Simulation summary

rubidium tungsten chloride RbW3Cl9 (space group P-3); r2SCAN+U; convex hull distance ΔE_hull 142 meV/atom; D_calc 4.67 g/cm3
strontium calcium oxide Sr3CaO4 (space group Cmmm), Li_{Sr}, 2a site at (0, 0, 0); r2SCAN with HSE06 band edges (remark: further charges may be stable); ε(0/−) − Ev 0.83 eV; Ec − ε(0/−) 3.98 eV
cubic gallium antimonide (110) covered by hexagonal KSnAs(10-10); r2SCAN+rVV10; ideal work of separation (W_sep) 0.58 J m-2; shortest interfacial contact distance 2.71 angstrom; interface dipole -1.52 eV
calcium nickel titanium oxide Ca7Ni12TiO32 (space group Cm); r2SCAN+U; mean atomic volume 10.9 Å3/atom